Simulation summary

DFT (r2SCAN) gives C14H18F4I2N2S2 [P-1] a non-SOC r2SCAN band gap of 3.34 eV. hybrid DFT (HSE06) gives Ba2ZnNbO6 [Fm-3m] a computed E_g (one spin channel) of 5.31 eV. hybrid DFT (HSE06) gives V2AlC MAX phase (-3% axial strain in the [11-20] direction) a volume per atom of 11 Å^3/atom. r²SCAN with HSE06 band edges predicts that a Se vacancy defect in ScSe2 [C2/m] (Wyckoff 4i, x = 0.46, y = 0, z = 0.79, growth conditions giving the defect its lowest formation energy) has a formation energy (charge 0, Fermi level at VBM) of 0.66 eV. DFT (r2SCAN) gives Ca2SiF8 [C2/m] a per-atom electron population of the occupied Si(3p) states of 0.6, a VBM-referenced center of mass of the occupied Si 3p partial DOS of -4.83 eV, a per-atom electron population of the occupied F(2p) states of 5.7 and a VBM-referenced center of mass of the occupied F 2p partial DOS of -2.04 eV. DFT (r2SCAN) predicts that AuCd3 [P63cm] has an average QTAIM atomic volume of Au of 23.4 Å3 and an average QTAIM atomic volume of Cd of 20.0 Å3. DFT (r2SCAN) predicts that TaPdAu [Imm2] has a Fermi-level density of states of 0.42 per eV per atom. DFT (r2SCAN) predicts that SrCa(O2)2 [C2] (at 300 K) has a size of cubic forces relative to harmonic forces in per cent for classical thermal motion of 24, a Γ_4ph as a percentage of Γ_total for heat-carrying phonons of 12 and a percent of lattice heat conduction due to interband phonon tunneling of 4. DFT (r2SCAN) gives MgB2GeO6 [R-3] a bulk modulus B_0 of 172 GPa. DFT (r2SCAN) gives HfTaNi6 [P-6m2] an unscreened free-electron (Drude) plasma energy of 3.11 eV, a minimum unscreened plasma energy over polarizations of 2.57 eV, a lowest plasmon energy ħω_pl of 10.71 eV, a fraction of incident sunlight absorbed by an opaque specimen of 41 %, a fraction of daylight transmitted by a 10-nm-thick film of 12 % and a bandwidth of hyperbolic dispersion of 0.11 eV. MACE-MPA-0 (machine-learned potential) predicts that CsKOsO4 [I-4] has a lowest zone-centre optic mode frequency (negative when imaginary) of 56.51 cm⁻¹. r²SCAN+U gives a disordered solid solution of Mg0.25Ni0.75O [Fm-3m] a formation energy from the elements of -1.7 eV/atom.